First-principles data

With r2SCAN+U+V (U and V by linear response), we obtain for CrSbSe3 [#62] (element: Cr) a r2SCAN+U+V max. site moment of 3.35 Bohr magnetons.

With r2SCAN+rVV10, for the best-conducting or the mean polarisation, we obtain for BaMg4Si2 [#136] (remark: above a zero of ε1 at 0.93 eV that is too damped to count) a first plasmon energy Ep (best-conducting or mean polarisation) of 11.88 eV.